Mo1 O12 Sc6 in R3̄, rhombohedral was studied in r2SCAN meta-GGA, where its specific heat at 300 K equals 0.651 J/(g K).

Bi2 O5 Si1 in Cmc2₁, orthorhombic was studied in r2SCAN meta-GGA, where its specific heat at 300 K equals 0.288 J/(g K).